{"formula": "SnAl₂S", "sg": "No. 122", "xc": "WC", "cell volume [Å³]": 399.8, "number of formula units Z": 4}
{"formula": "Ga₃Y₆In₂Si", "sg": "No. 107", "xc": "HSE12+SOC", "unit cell volume [Å³]": 568.5, "number of formula units Z": 2}